Formula  Space group  Theory  Result
RhIn2  Fm-3m, #225  PET-OMat-S (machine-learned potential)  unit cell volume 261.8 Å³; number of atoms in the cell 12
BiNi2ScO6  R3, #146  HSE06 hybrid DFT  unit cell volume (hexagonal axes) 341.1 Å³; number of atoms in the cell 30; volume per atom 11.37 Å³
LaMg2Si2  P4/mmm, #123  r2SCAN meta-GGA  unit cell volume (5 atoms) 108.6 Å³; volume per atom 21.72 Å³
Zn2SnO4  C2/m, #12  r2SCAN meta-GGA  unit cell volume 174.5 Å³; number of atoms in the cell 14; volume per atom 12.47 Å³